V₈NiPd (Cmmm) / HSE06 / conventional cell volume (20 atoms) 259.6 Å³
Sr2MnO4 (I4/mmm) / r2SCAN / conventional cell volume 178.8 Å³ / number of atoms in the cell 14